DFT results

| Formula | Symmetry | Case | Functional | Remark | Result |
|---|---|---|---|---|---|
| Sr₂LaPaAs₄ | P2/m | - | r²SCAN+rVV10 shifted to the HSE06 gap | - | calculated absorption onset relative to the band gap 0.23 eV; threshold energy for direct absorption of 10 per micrometer 1.42 eV; direct absorption coefficient at 589 nm 38 per μm; ideal solar cell efficiency for a 0.5 μm thick absorber with direct absorption only 18.4 % |
| I4/mmm Pa(110) on P42/mnm MgF2(101) | - | - | r²SCAN+rVV10 | this method failed a lab check: work of separation | work of separation per unit area 0.83 J m⁻² |
| amorphous Si₀.₆₂Al₀.₃₈O₀.₇₂N₀.₇₂ | - | - | r²SCAN+rVV10 | a learned potential made the glass | average Al Born effective charge Z* 2.80 e; average N Born effective charge Z* -2.28 e; average O Born effective charge Z* -1.94 e; average Si Born effective charge Z* 3.21 e |
| MgHg₂S₃ | Cm | Imm2 ordering | r2SCAN | - | relative energy vs. Cc ordering -0.034 meV atom⁻¹ |